Task: estimate the r2SCAN meta-GGA result for B2 RhGa (space group Pm-3m).
Answer: 11 component of the elastic stiffness tensor in Voigt notation 307 GPa, 12 component of the elastic stiffness tensor in Voigt notation 162 GPa and 44 component of the elastic stiffness tensor in Voigt notation 80.3 GPa